Within DFT (r2SCAN), BaIrGe3 (I4mm) is found to have an electric field gradient (EFG) V$_{zz}$ at barium nuclei of 2.14 ×10²¹ V/m², an EFG asymmetry (Ba) of 0.00, a Ba quadrupolar coupling magnitude of 12.2 MHz and a highest ν$_{NQR}$(Ba) of 6.11 MHz. ZnHgTi$_2$O$_6$ (R3) (+2.4% [0001] uniaxial strain) was studied in DFT (r2SCAN) (remark: without LO-TO splitting), where its maximum zone-center phonon frequency (no LO-TO splitting) equals 693 cm-1. Within r²SCAN+rVV10, ordered Sr$_{0.25}$Ca$_{0.75}$Se (P4/mmm) is found to have a number of electrons in occupied 4p states per Se atom of 5.4 and a DOS-weighted average of E − E$_{VBM}$ over occupied Se 4p states of -1.45 eV. Sr$_3$HfTiMnO$_9$ (P3m1) was studied in DFT (r2SCAN), where its magnetic moment equals 0.20 μ_B/atom. Within TM, CuGa3As2Se2 (P-4m2) is found to have a V/N of 22.0 Å3/atom. Within hybrid DFT (HSE06), the complex formed by S substituting for O and H at an interstitial site in monoclinic Ga$_2$O$_3$ (remark: S_O–H_i(+5) may not be converged; the host may rearrange around S_O–H_i(+5)) is found to have a metastable (5+/4+) thermodynamic transition level above the valence band edge of 1.60 eV and a metastable (5+/4+) thermodynamic transition level below the conduction band edge of 2.58 eV. Within DFT (r2SCAN), TiRhAl (P$\bar{6}$2m) is found to have a modulus of rigidity (G) of 70.1 GPa, an elastic modulus (E) of 185 GPa, a Poisson's ratio (μ) of 0.32, a volumetric mass density of 6.58 g cm⁻³, a K of 171 GPa and a universal anisotropy index A^U of 0.20. Within r²SCAN+rVV10, C$_9$H$_{14}$O$_4$S (P$\bar{1}$) is found to have a number of electrons in occupied 3p states per S atom of 1.3 and a DOS-weighted average of E − E$_{VBM}$ over occupied S 3p states of -7.10 eV.